Simulation summary

Within r2SCAN+rVV10, the (100) face of monoclinic AlAsGa<sub>2</sub>Te<sub>3</sub> (No. 8) (half a plane of Te termination above Ga and, on the other side, half a plane of Te termination above GaAl) is found to have a mean E<sub>surf</sub> of 0.60 J m⁻² and an azimuthally averaged mean surface stress (tensile > 0) of 0.7 N/m. an orthorhombic NiNdC2(111) slab (Amm2) (C termination above C and Nd and, on the other side, Ni termination above Nd) was studied in r2SCAN meta-GGA, where its mean E<sub>surf</sub> equals 1.34 J m⁻² and its azimuthally averaged mean surface stress (tensile > 0) equals 0.2 N/m. The (01-12) face of rhombohedral ordered Zr<sub>0.75</sub>Ti<sub>0.25</sub>Zn<sub>2</sub> (No. 160) (2 Zr termination above 2 Zn and, on the other side, 6 Zn termination above ZrTi) was studied in r2SCAN meta-GGA, where its mean E<sub>surf</sub> equals 1.70 J m⁻² and its azimuthally averaged mean surface stress (tensile > 0) equals 1.7 N/m. The (110) face of monoclinic barium pernitride (No. 15) (Ba termination above N and, on the other side, N termination above N) was studied in r2SCAN meta-GGA, where its mean E<sub>surf</sub> equals 0.63 J m⁻² and its azimuthally averaged mean surface stress (tensile > 0) equals -0.1 N/m.